MnN (space group P-62m, hexagonal) | LDA | net magnetic moment μ: 0.14 μ_B/atom